| crystal | method | remark | heat diffusivity at 300 K [mm²/s] |
|---|---|---|---|
| amorphous Sb38S62 | r2SCAN+rVV10 | this method failed its lab check; its conductivities tend to be low | 0.156 |